DFT results

Y4CuAg2Al (space group R-3m) by r2SCAN meta-GGA -> C<sub>11</sub> 110 GPa, C<sub>12</sub> 59.0 GPa, C<sub>13</sub> 44.2 GPa, C<sub>33</sub> 123 GPa, C<sub>44</sub> 28.1 GPa, C<sub>14</sub> -8.5 GPa
Y4Ni3Ga16 (space group P4/mmm) by r2SCAN meta-GGA -> intraband plasma frequency 3.60 eV, rms Fermi velocity ⟨v_F²⟩^(1/2) 5.46 ×10⁵ m/s, ρλ 23.0 ×10⁻¹⁶ Ω m², ω<sub>p</sub>,min 2.28 eV, ω<sub>p</sub>,max 4.10 eV, ρ × λ (best axis) 18.1 ×10⁻¹⁶ Ω m²
C6H6N2O4 (space group Pc) by r2SCAN+rVV10 -> C<sub>11</sub> 27.3 GPa, C<sub>12</sub> 15.0 GPa, C<sub>13</sub> 13.5 GPa, C<sub>22</sub> 20.7 GPa, C<sub>23</sub> 16.1 GPa, C<sub>33</sub> 40.8 GPa
LaCuSi3 (space group I4mm) by r2SCAN meta-GGA -> real part of the dielectric constant at a wavelength of 633 nm -1.5, ε<sub>2</sub> at 633 nm 30